Simulation summary

Y2Zr3Si4 (P2_1/c) was studied in r2SCAN, where its volume of the unit cell equals 363.6 Å³ and its number of formula units Z equals 2.
Within PW91, MnPdCoCu5 (Pmm2) is found to have a volume of the conventional unit cell of 99.85 Å³ and a number of formula units Z of 1.
Within r2SCAN, ScHf2Sb (Cmcm) is found to have a cell volume (16 atoms) of 356.3 Å³ and a volume per atom of 22.27 Å³.
Sr5Te3SSe (Cm) was studied in r2SCAN, where its unit cell volume equals 683.6 Å³ and its number of formula units Z equals 2.
Within PET-OMat-S (machine-learned potential), beta-ZrSi (Cmcm) is found to have a unit cell volume (Z = 4) of 141.7 Å³ and a volume per atom of 17.71 Å³.
Within PBEsol, WFe3Ni4 (I4/mmm) is found to have a volume of the conventional unit cell (16 atoms) of 177.9 Å³ and a volume per atom of 11.12 Å³.
Ti3AlC (Pm-3m) was studied in PBE, where its unit cell volume equals 73.00 Å³ and its number of formula units Z equals 1.
RbAgF3 (Pm-3m) was studied in r2SCAN, where its cell volume (Z = 1) equals 82.35 Å³ and its volume per atom equals 16.47 Å³.
Within PET-MAD-S 1.6 (machine-learned potential), Hf2Ti6CN3 (C2/m) is found to have a unit cell volume (24 atoms) of 317.8 Å³.
Within r2SCAN, GaAlP2 (P3m1) is found to have a unit-cell volume of 82.36 Å³ and a number of atoms in the cell of 4.
Within MACE-MPA-0 (machine-learned potential), HfZrNi4 (P-3m1) is found to have a volume of the conventional unit cell of 166.6 Å³, a number of formula units Z of 2 and a volume per atom of 13.88 Å³.
Within PET-OMAD-S+D3(BJ) (machine-learned potential), HfGePbO6 (P2) is found to have a unit cell volume (Z = 1) of 192.7 Å³ and a volume per atom of 21.41 Å³.